Computed values

We ran SevenNet-l3i5 (machine-learned potential) on monoclinic NiPd2CuSn4 in C2/m, no. 12 and found that its GH is 15.98 GPa, its Young's modulus (Voigt–Reuss–Hill average) is 45.33 GPa, its isotropic Poisson ratio (VRH) is 0.418, its longitudinal sound speed in the polycrystalline material is 3.617 km s⁻¹, its transverse acoustic velocity vT in polycrystalline form is 1.359 km s⁻¹ and its Debye temperature ΘD from the average sound velocity is 170.8 K. When tetragonal Mg5CdO6 in P4/mmm, no. 123 is calculated with MACE-MPA-0 (machine-learned potential), the mean atomic volume is 10.5 Å³ per atom.